First-principles data

Task: estimate the DFT (r2SCAN) result for K4Nb3SbO12 (R3m).
Answer: heat of formation -2.52 eV per atom

Task: estimate the DFT (r2SCAN) result for CuTaF6 (I4/m).
Answer: heat of formation -2.90 eV per atom

Task: estimate the DFT (r2SCAN) result for FeSbAs (Pmn21) (no spin).
Answer: V/N 17.4 Å3/atom

Task: estimate the DFT (PBEsol) result for SrMg2Sb2 (C2/m).
Answer: a 8.137 Å, b-axis length 4.706 Å, lattice constant c 7.758 Å, ρ 4.245 g/cm3, average nearest-neighbor distance 2.961 Å and avg. distance from Sr to its 6 NNs 3.354 Å
In the lab, SrMg2Sb2 (Al2CaSi2 type, P-3m1) shows a density of 4.2 g/cm³ (X-ray density).

Task: estimate the DFT (PBE) result for SrSi2O2N2 (P21).
Answer: ρ 3.62 g/cm3, formation energy ΔEcp relative to the most competing phases -16 meV per atom and cohesive energy Ec 5.99 eV per atom
When SrSi2O2N2 (P1) is measured, the density is 3.77 g/cm³ (Eu2+-activated phosphor).

Q: What does r²SCAN+rVV10 give for ScHCl2 (C2/m)?
A: The V/N is 24.4 Å3/atom.

Q: What does r²SCAN+U give for Bi2FeO2F4 (Cmce)?
A: The heat of formation is -2.17 eV per atom.

Q: What does r²SCAN+rVV10 give for calcium hexafluoroplatinate(IV) (R-3)?
A: The calculated band-gap energy is 3.23 eV.

Q: What does DFT (r2SCAN) give for Ni3B4 (Immm)?
A: The heat of formation is -0.06 eV per atom.

Q: What does revPBE+D3(BJ) give for LiI (Fm-3m)?
A: The calculated Eg^dir is 4.804 eV.
Experimentally, it has a band gap of 5.9 eV.

Q: What does DFT (r2SCAN) give for Ba2CaNiPd (C2/m)?
A: The heat of formation is -0.23 eV per atom.

Q: What does hybrid DFT (HSE06) give for Hg2SCN (Cm)?
A: The calculated band-gap energy is 1.28 eV.

Q: What does PET-MAD, anharmonic (SCPH), on a structure that the potential relaxed and DFT didn't give for Y2Ti3O9 (Cc) (temperature: 300)?
A: The MLIP-based SCPH anharmonicity σ at T = 300 K excluding zero-point fluctuations is 0.24.

Task: estimate the DFT (r2SCAN) result for Ba5Al4SnO13 (P6_3/mmc).
Answer: magnetic moment 0.00 μB per atom

Q: What does r²SCAN+rVV10 give for RbAuI2 (I4/mcm)?
A: The V/N is 40.2 Å3/atom.

Task: estimate the DFT (r2SCAN) result for cubic barium metastannate (Pm-3m).
Answer: G 103 GPa and elastic modulus 253 GPa
In the lab, BaSnO3 (Pm-3m) shows a shear modulus of 99.9 GPa (cubic, ceramic) and a Young's modulus of 244 GPa (ceramic, 298 K, 95% dense).